Computed values

At the vdW-DF-cx level, zinc iron oxide (Imma, No. 74) shows a total magnetic moment per formula unit of 0.06 μB.
At the r2SCAN level, Co3 Ge2 Lu1 (P6/mmm, No. 191) shows a total magnetic moment per formula unit of 0.00 μB.
At the LDA level, Co3 Ni4 (C2/m, No. 12) (remark: another spin order may be lower) shows a total magnetic moment per formula unit of 7.38 μB.
At the r2SCAN level, C1 Cu12 O16 P3 (P3m1, No. 156) (remark: the magnetic order is undecided) shows a total magnetic moment per formula unit of 0.99 μB.